Simulation summary

monoclinic MoN$_3$Y (P2$_1$/m), at 600 K by r2SCAN → lattice thermal conductivity 7.0 W/(m K), isotopically pure lattice thermal conductivity 7.0 W/(m K), lattice thermal conductivity in 100 nm grains 4.9 W/(m K), lattice thermal diffusivity 2.9 mm²/s, isochoric heat capacity 2.45 MJ/(m³ K), heat capacity weighted anharmonic linewidth percent of frequency 3.0
a-SiO$_2$ with a Pt$_3$Co metal gate by r2SCAN with HSE06 band edges (remark: a learned potential made the glass; doubtful) → hole barrier 4.16 eV
Ta(100) [Im$\bar{3}$m]/La$_2$SiO$_5$(100) [P2$_1$/c] junction by r2SCAN+rVV10 → shortest distance across 2.08 Å, interface dipole 2.86 eV
orthorhombic PdPt$_2$Ta (Pmmn) by r2SCAN (remark: metallic, and in good metals electrons carry most of the heat) → bulk over shear modulus 2.76, longitudinal sound speed 4.66 km/s, transverse sound speed 2.31 km/s, mean sound speed 2.59 km/s, Debye temperature 309 K, minimum lattice thermal conductivity 0.83 W/(m K)
rhombohedral CaCs$_4$F$_{12}$Ni$_3$ (R$\bar{3}$m), at 300 K by r2SCAN+U → lattice thermal conductivity (a) 1.6 W/(m K), lattice thermal conductivity (b) 1.6 W/(m K), lattice thermal conductivity (c) 2.3 W/(m K)
monoclinic Al$_2$Te$_5$ (Cc), on the lattice of In2Te5 by PET-OMat-S+D3(BJ) (machine-learned potential) (remark: doubtful) → lowest optical phonon at the zone centre (negative if imaginary) 19.04 cm⁻¹
hexagonal CaGaGe (P6$_3$/mmc) by PBEsol → shear modulus 36 GPa, Young's modulus 88 GPa
orthorhombic Ac$_3$Cu$_4$Ge$_4$(121) (Immm) by r2SCAN → work function 3.42 eV
triclinic Ag$_3$Cu$_3$P$_2$S$_8$ (P1), Ag vacancy, site 1a at 0 0 0 by r2SCAN with HSE06 band edges → transition level above valence band (0/-1) 0.13 eV, transition level below conduction band (0/-1) 2.20 eV
monoclinic magnesium germanium nitride (Cm), Ge vacancy, site 2a at 0.75 0 0.27 by r2SCAN with HSE06 band edges (remark: further charges may be stable) → transition level above valence band (-1/-2) 2.16 eV, transition level below conduction band (-1/-2) 0.60 eV, transition level above valence band (-2/-3) 2.31 eV, transition level below conduction band (-2/-3) 0.45 eV
R-3m KDyS2(10-14) on Fm-3m GeTe(100) by r2SCAN+rVV10 → work of separation 0.650 J/m², shortest distance across 2.51 Å, interface dipole -1.14 eV
monoclinic trivanadium heptoxide (C2/c) by r2SCAN+U → bulk over shear modulus 1.66, longitudinal sound speed 6.45 km/s, transverse sound speed 3.73 km/s, mean sound speed 4.14 km/s, Debye temperature 534 K, minimum lattice thermal conductivity 1.5 W/(m K)
Ba2PdPt3As4 (P-4m2) by r2SCAN → field gradient Vzz (Ba) 1.10 ×10²¹ V/m², field gradient's asymmetry (Ba) 0.47, quadrupole coupling size (Ba) 6.27 MHz, highest NQR line (Ba) 3.25 MHz
orthorhombic Sc$_3$Se$_4$Y (Cmmm) by r2SCAN → bulk modulus 87 GPa
monoclinic CsIn$_5$S$_8$ (C2/m) by phonons at Γ and the response to a field (r2SCAN+rVV10) → static permittivity, as AMSET was given it 21.5, polar phonon's effective energy 24 meV
Co7Ir (Fm-3m) by r2SCAN → mean on site force constant (Co) 148 N/m, mean on site force constant (Ir) 257 N/m